Q: What does r2SCAN give for Fe5Pt (Cmmm)?
A: The energy of formation is -0.16 eV/atom.

Task: estimate the r2SCAN result for trigonal N13 Si4 Ti3 W4 (P-3m1).
Answer: volume 10.3 Å³/atom

Task: estimate the HSE06@PBE result for rock salt caesium fluoride (Fm-3m) (biaxially strained by +1.5% in the (001) plane).
Answer: calculated band gap 7.26 eV
In experiments on unstrained CsF (rocksalt, Fm-3m), the band gap is 9.9 eV.

Task: estimate the HSE06 result for a substitutional W impurity at the Ga site in a-O0.5714In0.1429Ga0.1429Zn0.1429 (mean over sites) (remark: this method failed its lab check; a learned potential made the glass; only 1 of 6 sites gave a value).
Answer: effective correlation energy U (charge +1) 0.68 eV and effective correlation energy U (charge 0) 0.63 eV

Task: estimate the HSE06 result for O on P's site in InAl2P3 (Cc) (site 4a at 0.14 0.09 0.39).
Answer: transition level above valence band (+1/-1) 1.33 eV and transition level below conduction band (+1/-1) 0.99 eV

Task: estimate the r2SCAN+rVV10 result for cubic Bi1 In1 Sn2 (Fm-3m).
Answer: volume 27.7 Å³/atom

Task: estimate the HSE06 result for a two-dimensional crystal of Te4 V1 (remark: doubtful: the moment doesn't fit the electron count, so bands are partly filled on this k-mesh).
Answer: calculated gap between filled and empty levels 0.000 eV and largest spin moment on one atom 2.084 μB

Q: What does r2SCAN+rVV10 give for TlCuHfTe2Se (Cmcm)?
A: The field gradient Vzz (Hf) is -7.74 ×10²¹ V/m², the field gradient's asymmetry (Hf) is 0.12, the quadrupole coupling size (Hf) is 630 MHz, the highest NQR line (Hf) is 135 MHz, the field gradient Vzz (Te) is 7.46 ×10²¹ V/m² and the field gradient's asymmetry (Te) is 0.02.

Q: What does PBEsol give for tetragonal As2 Au1 In3 Te2 (P-4m2) (sheared by +2.25% between the [110] and [001] axes) (remark: without LO-TO splitting)?
A: The top optical phonon is 205 cm-1.

Task: estimate the HSE06 result for Ag substituting for Mg in MgAlB4 (P6/mmm) (1 in 4).
Answer: density of states within about 0.4 eV of the Fermi level 0.097 states/eV per atom

Q: What does r2SCAN+U give for monoclinic Bi3 Mn2 Ni1 O9 (C2/c)?
A: The nearest neighbours (Mn–O) is 1.92 Å, the nearest neighbours (Ni–O) is 2.02 Å and the nearest neighbours (Bi–O) is 2.31 Å.

Task: estimate the r2SCAN+rVV10 result for cubic Br6 Cl2 Na6 Zn1 (Fm-3m).
Answer: mean Bader charge (Na) 0.87 e, mean Bader charge (Zn) 1.10 e, mean Bader charge (Br) -0.76 e and mean Bader charge (Cl) -0.89 e

Q: What does r2SCAN give for tetragonal Co1 Ge2 Ir1 Mn2 Ti2 (P-4m2)?
A: The sunlight absorbed by an opaque piece is 46 %, the daylight through a 10 nm film is 12 %, the width of hyperbolic range is 0.00 eV and the mean interband ε2 from 800 to 2500 nm is 8.3.

Q: What does r2SCAN give for NiP (Pbca)?
A: The mean Bader basin volume (Ni) is 10.3 Å³ and the mean Bader basin volume (P) is 14.7 Å³.

Q: What does PET-OMat-S (machine-learned potential) give for rhombohedral C1 Ge6 Si3 (R3m) ([0001] axis strained uniaxially by +2%)?
A: The volume is 20.6 Å³/atom.

Q: What does r2SCAN give for Ca8ZnIn2 (C2/m)?
A: The field gradient Vzz (In) is -7.36 ×10²¹ V/m², the quadrupole coupling size (In) is 137 MHz and the highest NQR line (In) is 22.2 MHz.